## Cr5S4 (I4/m)
r²SCAN results
states at the Fermi level: 0.57 per eV per atom

## Zr3PdC (zirconium palladium carbide) (Cmcm)
r²SCAN results
states at the Fermi level: 0.54 per eV per atom

## NiPt3Ge (nickel platinum germanide) (Pnma)
r²SCAN results
states at the Fermi level: 0.57 per eV per atom

## Sr-Ca-Bi compound SrCaBi (P4/nmm)
r2SCAN+rVV10 results
states at the Fermi level: 0.12 per eV per atom

## Yb3Ge8 (P-1)
r²SCAN results
states at the Fermi level: 0.64 per eV per atom

## Au-Pt-In compound Au2PtIn (P4/mmm)
r²SCAN results
states at the Fermi level: 0.49 per eV per atom

## Sc-Zn-In compound Sc6Zn2In (Immm)
r²SCAN results
states at the Fermi level: 0.74 per eV per atom

## Ba2YSe3 (C2/m)
r2SCAN+rVV10 results
states at the Fermi level: 0.32 per eV per atom